DFT results

Within r²SCAN, Cu₄Au₃Ge [#123] (remark: elastically unstable) is found to have an elastic constant (C11) of 139 GPa, an elastic constant (C12) of 146 GPa, an elastic constant (C13) of 138 GPa, an elastic constant (C33) of 188 GPa, an elastic constant (C44) of 53.3 GPa and an elastic constant (C66) of 61.7 GPa.